{"formula": "IrPdSi₂", "sg": "Pmn2₁", "xc": "PBEsol", "unit cell volume (8 atoms) [Å³]": 114.3}
{"formula": "Sc₂SSe₂", "sg": "Immm", "xc": "PBEsol", "unit cell volume (Z = 2) [Å³]": 222.8}